DFT results

## TiPo3O8 (Ia-3), gap: HSE06, wavelength: 589, thickness: 500
r2SCAN with independent particles and HSE06's gap, where absorption reaches 1 per μm results
remark: by direct transitions alone, 0.05 eV above the indirect gap
photon energy at which absorption reaches 1 per μm: 4.35 eV